Computed values

HSE06 hybrid DFT gives Li$_2$SrP$_4$O$_{12}$ (C2) a unit cell volume (Z = 2) of 516.0 Å³.
r2SCAN+rVV10 predicts that C10H8ClCuN2S (P-1) has a unit cell volume of 498.2 Å³, a number of atoms in the cell of 46 and a volume per atom of 10.83 Å³.